We ran DFT (r2SCAN) on the (10-12) facet of PtTl (P6/mmm) and found that its work function φ is 4.22 eV.
When LiLu2NbO6 (P2_1/c) (under biaxial strain of +1.6% in the (010) plane, other dimensions fixed) is calculated with DFT (r2SCAN), the strain energy per atom is 3.997 meV/atom and the mean in-plane stress (negative in compression) is 3.343 GPa.
We ran GW (G0W0@HSE06) on GaO6Sc3 (P-3m1) (at the lattice parameters of Sc3InO6) and found that its computed lowest direct band-gap energy E_dir is 4.182 eV.
We ran r2SCAN+rVV10 on AlIn4S6 (Cc) and found that its average Bader volume of In is 21.4 Å3, its average Bader volume of Al is 5.1 Å3 and its average Bader volume of S is 31.3 Å3.
When In14Mg3N24Sn3Y4 (P3) is calculated with Slack's formula on r2SCAN's elastic constants, the lattice thermal conductivity at room temperature from the Slack model is 2.1 W m⁻¹ K⁻¹.
We ran DFT (r2SCAN) on the (100) surface of Zr6Sn2O (P4/mnc) and found that its work function φ is 3.33 eV.
We ran DFT (r2SCAN) on CuPrSn (P6_3/mmc) and found that its L* (CIELAB colour) is 68, its colour parameter a* is 6, its color parameter b* is 5 and its CIELAB chroma C* is 8.
We ran SCAN+rVV10 on GeO4Ti (I-4m2) ((001) in-plane biaxial strain of -2%) and found that its strain energy per atom is 11.17 meV/atom and its mean in-plane stress (negative in compression) is -6.737 GPa.
When the junction between In0.4375Ga0.5625As and In0.3125Ga0.6875As (substrate: In0.375Ga0.625As(110)) is calculated with HSE06+SOC, the conduction band offset ΔE_c (positive if lower in the first layer) is -0.00670 eV, the valence band offset ΔE_v (positive if lower in the second layer) is 0.00665 eV, the computed band gap of the first layer is 0.731 eV and the computed band gap of the second layer is 0.731 eV.
We ran LAK on GeSi3W2 (Amm2) (remark: doubtful: it includes the strain energy of another functional's geometry) and found that its E_f is -0.08 eV per atom.
When Cu2O2SeTeY2 (P4mm) is calculated with DFT (r2SCAN), the powder d_eff is 1.67 pm/V, the maximum SHG coefficient d for parallel pump and harmonic polarizations is 3.78 pm/V and the nonlinear optical Miller delta δ_M is 0.006 pm/V.
When anti-ThCr2Si2-type BiEr2O2 (I4/mmm) is calculated with SevenNet-0 (machine-learned potential), the frequency of the lowest Γ-point optical mode (negative values denote imaginary frequencies) is 44.87 1/cm.
When Pb2As3O6Br (P21/m) is calculated with DFT (r2SCAN), the elastic modulus c11 is 45.7 GPa, the elastic modulus c12 is 15.5 GPa, the elastic modulus c13 is 17.8 GPa, the elastic modulus c22 is 111 GPa, the elastic modulus c23 is 15.5 GPa and the elastic modulus c33 is 34.7 GPa.
We ran DFT (r2SCAN) on B2CoNb2 (Immm) and found that its modulus of rigidity is 181 GPa and its elastic modulus is 441 GPa.
We ran DFT (r2SCAN) on Li3Pa2S6U (C2/m) and found that its net magnetic moment μ is 0.00 μB/atom.
We ran HSE06+SOC on the junction between Ge and Al0.5625Ga0.4375As (substrate: Ge(110)) and found that its valence band offset ΔE_v (positive if lower in the second layer) is 0.949 eV, its computed band gap of the first layer is 0.716 eV and its computed band gap of the second layer is 1.941 eV.